## Ra2ThAu6 (P6/mmm, #191)
linear response in r2SCAN results
electron-phonon coupling λ in r2SCAN: 0.58

## Sc8As4S3 (C2/m, #12)
linear response in r2SCAN results
electron-phonon coupling λ in r2SCAN: 0.31